DFT results

| formula | symmetry | method | remark | result |
|---|---|---|---|---|
| LiMgHfNbO<sub>6</sub> | No. 146 | DFT-r2SCAN | - | net magnetic moment 0.00 μB per formula unit |
| YCrS<sub>3</sub> | No. 62 | DFT-r2SCAN | the magnetic order is undecided | magnetic moment per formula unit 3.0 μB |
| K<sub>2</sub>CuGaP<sub>2</sub> | No. 62 | r2SCAN+rVV10 | - | total spin moment 0.00 μB per formula unit |
| Nd<sub>2</sub>TeS<sub>2</sub> | No. 164 | r2SCAN+rVV10 | 4f moments left out | net moment 0.00 μB per formula unit |
| SrTa<sub>6</sub>O<sub>16</sub> | No. 38 | r2SCANh | - | net magnetic moment 0.00 μB per formula unit |
| NaMnP | No. 129 | DFT-r2SCAN | - | net moment per formula unit 0.00 μB |
| Hf<sub>2</sub>VPd<sub>4</sub>As<sub>4</sub> | No. 6 | DFT-r2SCAN | - | net moment per formula unit 1.39 μB |
| CaAuBi | F-43m | r2SCAN+rVV10 | - | total magnetic moment 0.00 μB per formula unit |
| RbBaBiF<sub>6</sub> | No. 174 | r2SCAN+U | - | net magnetic moment per formula unit 0.00 μB |
| Ca<sub>3</sub>Fe<sub>2</sub>(SeO<sub>3</sub>)<sub>6</sub> | No. 167 | r2SCAN+U | - | magnetic moment per formula unit 0.00 μB |
| PdAu<sub>5</sub>Cd | No. 8 | DFT-r2SCAN | - | total magnetic moment per formula unit 0.00 μB |
| W26C27 | P-6m2 | DFT-r2SCAN | - | net moment per formula unit 0.00 μB |
| Ba<sub>4</sub>PtHg<sub>3</sub> | No. 123 | r2SCAN+rVV10 | - | net moment 0.00 μB per formula unit |
| Ni<sub>8</sub>AgAu<sub>3</sub> | No. 187 | DFT (LDA) | another spin order may be lower | total magnetic moment 3.21 μB per formula unit |
| Hf<sub>5</sub>Sn<sub>2</sub>B<sub>8</sub> | No. 164 | DFT-r2SCAN | - | total spin moment 0.00 μB/formula unit |
| Y<sub>2</sub>ZrO<sub>5</sub> | No. 62 | DFT-r2SCAN | - | magnetic moment 0.00 μB per formula unit |